Simulation summary

At the r2SCAN+U+rVV10 level, MoPbCl6 [C2/c] shows an electron DOS effective mass of 8.8 m₀, a 300 K effective density of conduction-band states N_C of 6.5e+20 cm^-3, a spacing of the two lowest conduction bands in the spin channel of the CBM of 1.11 eV, a valence-band hole effective mass of 4.5 m₀, a DOS effective mass m*_DOS (holes) of 5.4 m₀ and a N_V (300 K) of 3.1e+20 cm^-3. At the r2SCAN+rVV10 level, Sr(SH)Br [P63mc] shows an electron DOS effective mass of 1.3 m₀, a 300 K effective density of conduction-band states N_C of 3.9e+19 cm^-3, an energy separation between the two lowest conduction bands of 0.87 eV, a valence-band hole effective mass of 2.2 m₀, a DOS effective mass m*_DOS (holes) of 7.6 m₀ and a N_V (300 K) of 5.2e+20 cm^-3. At the r2SCAN+rVV10 level, C7NClF4 [Pca21] shows an electron DOS effective mass of 3.3 m₀, a 300 K effective density of conduction-band states N_C of 1.5e+20 cm^-3, an energy separation between the two lowest conduction bands of 0.00 eV, a valence-band hole effective mass of 15 m₀, a DOS effective mass m*_DOS (holes) of 14 m₀ and a N_V (300 K) of 1.4e+21 cm^-3. According to r2SCAN+U+rVV10, Mn2BiNaCl8 [P2/m] has an electron DOS effective mass of 2.5 m₀, a 300 K effective density of conduction-band states N_C of 1e+20 cm^-3, a spacing of the two lowest conduction bands in the spin channel of the CBM of 0.27 eV, a valence-band hole effective mass of 4.0 m₀, a DOS effective mass m*_DOS (holes) of 6.1 m₀ and a N_V (300 K) of 3.8e+20 cm^-3.